According to PET-OMat-S (machine-learned potential), intermetallic Eu₆AgIn (P6̄m2) has a cell volume (Z = 1) of 273.2 Å³ and a volume per atom of 34.15 Å³. At the r2SCAN level, SrGeCl (R3̄m) shows a cell volume (hexagonal axes, 18 atoms) of 514.5 Å³ and a volume per atom of 28.58 Å³. According to AM05, In2TiMoO6 (P4/mmm) has a cell volume of 120.9 Å³ and a number of formula units Z of 1. At the r2SCAN level, the barium zinc zirconium sulfide Ba₂ZnZrS₅ (I4/mmm) shows a cell volume (36 atoms) of 1030 Å³. At the PBEsol+D3(BJ) level, Sn₂SiGeO₈ (Pmmm) shows a cell volume of 127.5 Å³ and a number of atoms in the cell of 12. At the r2SCAN+rVV10 level, the lanthanum zinc sulfide La₂ZnS₄ (Pnma) shows a cell volume (Z = 4) of 679.8 Å³ and a volume per atom of 24.28 Å³. At the r2SCAN level, Li3Ga (Fm-3m) shows a cell volume of 255.0 Å³ and a number of formula units Z of 4. According to r2SCAN+D4, molybdenum(III) bromide (Pmmn) has a cell volume (Z = 4) of 472.2 Å³.